Computed values

Measurements on unstrained Mg2SiO4 (forsterite) find a refractive index of 1.67 (at 589 nm, single value for birefringent crystal). r²SCAN gives magnesium orthosilicate (Cmc2$_{1}$, #36) (+2.4% biaxial strain in the (001) plane) a lowest optical phonon at the zone centre (negative if imaginary) of 88.07 cm⁻¹, a mean electronic relative permittivity of 3.115 and a long-wavelength refractive index (mean over directions) of 1.765.

r2SCAN+rVV10 predicts that elpasolite Cs2LiYCl6 (Fm-3m) has a bulk over shear modulus of 1.80, a longitudinal sound speed of 3.67 km/s, a transverse sound speed of 2.07 km/s, a mean sound speed of 2.30 km/s, a Debye temperature of 226 K and a minimum lattice thermal conductivity of 0.47 W/(m K).